Computed values

## R8 Ge
SevenNet-0 (machine-learned potential) results
remark: doubtful
unit-cell volume (hexagonal axes): 524.9 Å³
number of atoms in the cell: 24

## As2Fe5Sb2 [Imm2, #44]
PET-OMat-S (machine-learned potential) results
unit-cell volume (Z = 2): 278.4 Å³

## AlLuO3 [Ia-3, #206]
DFT (r2SCAN) results
unit-cell volume: 1797 Å³
number of atoms in the cell: 160

## CaFe3Mn3P4 [P-6m2, #187]
DFT (r2SCAN) results
unit-cell volume (11 atoms): 147.1 Å³

## ordered Mg0.25Zn0.75O [Amm2, #38]
PET-OMAD-S (machine-learned potential) results
unit-cell volume (16 atoms): 197.7 Å³
volume per atom: 12.36 Å³

## Gd2PtAl6Si4 [R-3m]
DFT (r2SCAN) results
unit-cell volume (hexagonal axes): 765.6 Å³
number of atoms in the cell: 39

## Ni5Sb [Cmmm, #65]
hybrid DFT (HSE06) results
unit-cell volume: 141.1 Å³
number of atoms in the cell: 12
volume per atom: 11.76 Å³

## RuZn3 [Pmmm]
DFT (LDA) results
unit-cell volume (4 atoms): 51.71 Å³

## HfTi2Si [Cmcm]
DFT (r2SCAN) results
unit-cell volume: 278.2 Å³
number of atoms in the cell: 16

## H2Pd5Sc [Cmmm, #65]
DFT (r2SCAN) results
unit-cell volume: 196.0 Å³
number of atoms in the cell: 16

## BiInSeS2 [P21/m]
r2SCAN+rVV10 results
unit-cell volume (Z = 2): 266.8 Å³

## zincblende AlP [F-43m, #216]
r2SCAN+rVV10 results
unit-cell volume: 163.7 Å³
number of formula units Z: 4